First-principles data

Calculations on Sc3TiN4 in Pm-3m with r2SCAN meta-GGA yield a volume of the conventional unit cell of 86.56 Å³ and a number of formula units Z of 1.
Calculations on MgMo4Ir5 in P4/mmm with r2SCAN meta-GGA yield a volume of the conventional unit cell (10 atoms) of 148.0 Å³.
With r2SCAN meta-GGA, we obtain for ZrTiBi in Cmcm a volume of the conventional unit cell of 258.2 Å³ and a number of atoms in the cell of 12.
With DFT-LDA, we obtain for NaPt2Se3 in R-3m a volume of the conventional unit cell (hexagonal axes, Z = 6) of 785.4 Å³.
With r2SCAN meta-GGA, we obtain for Sr2Au4Zn3Si in P-4m2 a volume of the conventional unit cell of 208.8 Å³, a number of atoms in the cell of 10 and a volume per atom of 20.88 Å³.
Calculations on TiNbO4 in P-4m2 with SevenNet-l3i5 (machine-learned potential) yield a volume of the conventional unit cell (Z = 1) of 63.59 Å³.
Calculations on LiYPtSn in F-43m with r2SCAN+rVV10 yield a volume of the conventional unit cell of 297.8 Å³ and a number of atoms in the cell of 16.
Calculations on CaLaPtSi in Pm with vdW-DF3-opt1 yield a volume of the conventional unit cell (Z = 2) of 194.7 Å³ and a volume per atom of 24.33 Å³.
Calculations on BaSrPt2Sn6 in Amm2 with HSEsol yield a volume of the conventional unit cell of 514.9 Å³ and a number of atoms in the cell of 20.
With GGA-PBEsol, we obtain for MgLa3N in Pmmm a volume of the conventional unit cell (5 atoms) of 134.0 Å³.
With revTPSS, we obtain for SrCu2O2 in I4_1/amd a volume of the conventional unit cell of 288.8 Å³ and a number of formula units Z of 4.
With r2SCAN meta-GGA, we obtain for LaPt2AuSi in P4/nmm a volume of the conventional unit cell of 194.4 Å³, a number of atoms in the cell of 10 and a volume per atom of 19.44 Å³.